AlBiO3 (space group R-3, No. 148) was studied in MACE-MPA-0+D3(BJ) (machine-learned potential), where its cell volume (hexagonal axes, 30 atoms) equals 418.3 Å³. CoCrO3 (space group R3c, No. 161) was studied in r2SCAN+U, where its cell volume (hexagonal axes, Z = 6) equals 274.2 Å³. Within PBE, ScInN2 (space group P3m1, No. 156) is found to have a cell volume of 60.80 Å³, a number of atoms in the cell of 4 and a volume per atom of 15.20 Å³. Within MACE-MPA-0 (machine-learned potential), ZrTa5C6 (space group C2/m) is found to have a cell volume of 274.4 Å³ and a number of atoms in the cell of 24. NiCu2 (space group Cmcm) was studied in AM05, where its cell volume (Z = 4) equals 131.4 Å³. Within r2SCAN, γ-Si3N4 (space group Fd-3m) is found to have a cell volume (56 atoms) of 462.0 Å³ and a volume per atom of 8.250 Å³. Within PBEsol, Ti2NSb (space group P63/mmc, No. 194) is found to have a cell volume of 113.2 Å³ and a number of atoms in the cell of 8. KAuSe (space group Cmcm) was studied in r2SCAN, where its cell volume (Z = 4) equals 360.2 Å³.